Simulation summary

* Mn2ZnN in Cmcm: DFT (r2SCAN) Mn 3d orbital occupancy per atom 5.5, occupied Mn 3d band center relative to the Fermi level -3.25 eV, Zn 3d orbital occupancy per atom 10, occupied Zn 3d band center relative to the Fermi level -7.72 eV, N 2p orbital occupancy per atom 4.4, occupied N 2p band center relative to the Fermi level -5.67 eV
* Sc4NiPt2Ag in R-3m: DFT (r2SCAN) interband contribution to ε<sub>2</sub> at 0.5 eV 88, interband contribution to ε<sub>2</sub> at 0.75 eV 38, interband contribution to ε<sub>2</sub> at 1 eV 15, interband contribution to ε<sub>2</sub> at 1.25 eV 8.7, interband contribution to ε<sub>2</sub> at 1.5 eV 7.0, interband contribution to ε<sub>2</sub> at 2 eV 6.6
* Ta(110) on Ti-ended Ti2AlN(0001) (211 MAX structure): r²SCAN+rVV10 work of separation W<sub>sep</sub> 5.11 J/m², adhesion energy W<sub>ad</sub> (capped at twice the metal's surface energy) 5.11 J/m², angle of contact 38.1 degrees, interfacial separation 2.44 Å
* pyrite-type magnesium peroxide, Pb<sub>Mg</sub> defect, 1 out of 16: DFT (r2SCAN) unit-cell parameter a 4.900 Å, ⟨d⟩ from the doped site to its 6 NNs 2.433 Å, volumetric strain based on volume per atom 4.120 %
* monoclinic antimony monohydride in C2/m, No. 12: r²SCAN+rVV10 convex hull distance ΔE<sub>hull</sub> 72 meV/atom, cohesive energy 2.50 eV atom⁻¹, volumetric mass density 3.80 g/cm³, formation enthalpy with spin-orbit coupling 0.071 eV atom⁻¹
* tetragonal Sr<sub>2</sub>Ag<sub>3</sub>InGe<sub>4</sub> in P-4m2, No. 115: DFT (r2SCAN) plasma frequency ω<sub>p</sub> 3.96 eV, root mean square (RMS) electron velocity on the Fermi surface 7.06 ×10⁵ m/s, resistivity–mean free path product (ρλ) 24.0 ×10⁻¹⁶ Ω m², minimum plasma frequency 1.99 eV, plasma frequency along the direction where it is highest 4.64 eV, electrical resistivity times electron mean free path (ρ·λ) for transport along the best axis 18.2 ×10⁻¹⁶ Ω m²
* hexagonal Ac<sub>2</sub>Zn<sub>6</sub>Si<sub>3</sub> in P-62m, No. 189: DFT (r2SCAN) average Bader volume of Ac 24.9 Å3, average Bader volume of Zn 16.6 Å3, average Bader volume of Si 22.3 Å3
* orthorhombic Ge<sub>2</sub>Si<sub>5</sub>C in Amm2, No. 38: PET-MAD-S 1.6 (machine-learned potential) enthalpy of formation 0.27 eV atom⁻¹